Simulation summary

* GaMo4Se8 [R3m]: DFT-r2SCAN average QTAIM charge of Ga 1.05 e, average QTAIM charge of Mo 1.05 e, average QTAIM charge of Se -0.66 e
* Sc₂NbRh₅ [Pbam, #55]: DFT-r2SCAN average QTAIM charge of Sc 1.59 e, average QTAIM charge of Nb 1.36 e, average QTAIM charge of Rh -0.91 e